DFT results

formula & space group & system & functional & remark & result \\
\hline
PuTl2RbF6 & P2_1/c & - & r2SCAN shifted to the HSE06 gap & - & absorption threshold for vertical transitions at α = 1 μm⁻¹ 3.66 eV; calculated offset of the absorption onset above the band gap 0.83 eV; absorption threshold for vertical transitions at α = 10 μm⁻¹ 6.86 eV; direct absorption coefficient at 589 nm 0.00 per μm; ideal solar cell efficiency η (thickness L = 0.5 μm, direct absorption) 2.5 % \\
a-SiC1.128 (ρ = 2.406 g/cm³) & - & - & r2SCAN+rVV10 & a learned potential made the glass & Young's modulus 208 GPa; average bond distance 1.917 angstrom; ΔE_f 0.334 eV per atom; p -11 GPa \\
TiAs2O7 & C2/c & As on Ti's site, in the growth that favours it most & r2SCAN with HSE06 band edges & further charges may be stable & formation energy with the Fermi level at midgap 0.27 eV \\
Al2InN3 & Cmc2_1 & - & r²SCAN & - & C44 95.9 GPa; C55 94.1 GPa; C66 103 GPa \\